When Ti2MnFeIr2Al2 (P-4m2) is calculated with DFT-r2SCAN, the mean interband ε2 from 800 to 2500 nm is 28.

We ran DFT-r2SCAN on B2MgRh5Y2 (No. 127) and found that its mean interband ε2 from 800 to 2500 nm is 27.

We ran DFT-r2SCAN on Cu2GeRh (No. 69) and found that its mean interband ε2 from 800 to 2500 nm is 29.

We ran DFT-r2SCAN on Mn3V2W (No. 123) and found that its mean interband ε2 from 800 to 2500 nm is 34.

We ran DFT-r2SCAN on AsRuTi (No. 189) and found that its mean interband ε2 from 800 to 2500 nm is 33.

When BaIr2Zn2 (I4/mmm) is calculated with DFT-r2SCAN, the mean interband ε2 from 800 to 2500 nm is 23.

We ran DFT-r2SCAN on NbWPd6 (Pmm2) and found that its mean interband ε2 from 800 to 2500 nm is 31.

When AlFe5Hf4 (No. 123) is calculated with DFT-r2SCAN, the mean interband ε2 from 800 to 2500 nm is 33.

We ran DFT-r2SCAN on Ca6PtSr2 (No. 225) and found that its mean interband ε2 from 800 to 2500 nm is 27.

When Bi4TeY5 (No. 87) is calculated with r2SCAN+rVV10, the mean interband ε2 from 800 to 2500 nm is 3.5.

When CaLa2Zn9 (No. 166) is calculated with DFT-r2SCAN, the mean interband ε2 from 800 to 2500 nm is 52.

When Rh5ScZr2 (No. 55) is calculated with DFT-r2SCAN, the mean interband ε2 from 800 to 2500 nm is 36.

We ran DFT-r2SCAN on Hf3S (Cmcm) and found that its mean interband ε2 from 800 to 2500 nm is 33.

We ran DFT-r2SCAN on Pd9ZnZr2 (No. 123) and found that its mean interband ε2 from 800 to 2500 nm is 17.

When IrMo5Ta6 (No. 71) is calculated with DFT-r2SCAN, the mean interband ε2 from 800 to 2500 nm is 41.

When YbNiSi2 (Cmcm) is calculated with DFT-r2SCAN, the mean interband ε2 from 800 to 2500 nm is 35.